Computed values

At the r²SCAN level, cubic MgHfIr2 (#225) shows a density of states at the Fermi level of 0.052 per eV per atom. At the r²SCAN level, orthorhombic Rb2Cr3As3 (#38) shows a density of states at the Fermi level of 0.22 per eV per atom. At the r²SCAN level, orthorhombic BaPa2F11 (#72) shows a density of states at the Fermi level of 0.56 per eV per atom. At the r²SCAN level, monoclinic Zr8C3N4 (#12) shows a density of states at the Fermi level of 0.18 per eV per atom. At the r²SCAN level, orthorhombic Hf2ZrIr2In3 (#38) shows a density of states at the Fermi level of 0.31 per eV per atom. According to r²SCAN, 6H-Ba3CaIr2O9 (#15) has a density of states at the Fermi level of 0.22 per eV per atom. According to r²SCAN, cubic TiMnIrZn (#216) has a density of states at the Fermi level of 0.59 per eV per atom. At the r2SCAN+U level, BiCoPdO6 (P-31c) shows a density of states at the Fermi level of 0.096 per eV per atom. According to r2SCAN+rVV10, monoclinic Ba3Zn2Bi2Sb2 (#12) has a density of states at the Fermi level of 0.16 per eV per atom. According to r²SCAN, hexagonal Ce2ScB6C3 (#191) has a density of states at the Fermi level of 0.42 per eV per atom. At the r²SCAN level, tetragonal Pd12AgSn3 (#123) shows a density of states at the Fermi level of 0.69 per eV per atom. According to r2SCAN+rVV10, monoclinic RuRhSb6 (#12) has a density of states at the Fermi level of 0.43 per eV per atom. According to r²SCAN, Mg6AlBi (Amm2) has a density of states at the Fermi level of 0.36 per eV per atom. At the r²SCAN level, orthorhombic BaCoSi2 (#59) shows a density of states at the Fermi level of 0.59 per eV per atom. According to r²SCAN, monoclinic SrIrGa (#12) has a density of states at the Fermi level of 0.68 per eV per atom. At the r2SCAN+rVV10 level, orthorhombic RaVSeS2 (#38) shows a density of states at the Fermi level of 0.43 per eV per atom. According to r²SCAN, SrYPt2Zn2 (P-3m1) has a density of states at the Fermi level of 0.69 per eV per atom. At the r²SCAN level, Ag4Al3 (Cm) shows a density of states at the Fermi level of 0.32 per eV per atom. According to r²SCAN, orthorhombic Hf2Rh5P (#55) has a density of states at the Fermi level of 0.063 per eV per atom. At the r²SCAN level, monoclinic VMnSi4 (#12) shows a density of states at the Fermi level of 0.31 per eV per atom. According to r²SCAN, cubic FeAl2 (#227) has a density of states at the Fermi level of 0.64 per eV per atom. At the r²SCAN level, tetragonal AgGa2S4 (#111) shows a density of states at the Fermi level of 0.58 per eV per atom. According to r²SCAN, Pd4PtAgAu2 (P4/mmm) has a density of states at the Fermi level of 0.82 per eV per atom. At the r²SCAN level, hexagonal Zr3Rh2AuAl3 (#189) shows a density of states at the Fermi level of 0.23 per eV per atom.